DFT results

* tetragonal BaSe3 (100) with a cubic Al (111) overlayer: r2SCAN+rVV10 shortest distance across 2.42 Å, interface dipole -1.01 eV